At the r²SCAN level, magnesium selenate (I-4, no. 82) shows a unit-cell volume of 221.5 Å³, a number of atoms in the cell of 12 and a volume per atom of 18.45 Å³.

At the r²SCAN level, CaZn2Si2 (I4/mmm) shows a unit-cell volume (10 atoms) of 178.8 Å³.

According to LDA, PtS3SnTe (P3m1, no. 156) has a unit-cell volume (Z = 1) of 127.5 Å³ and a volume per atom of 21.25 Å³.

At the r²SCAN level, Au3V (P4/nmm, no. 129) shows a unit-cell volume of 132.5 Å³ and a number of atoms in the cell of 8.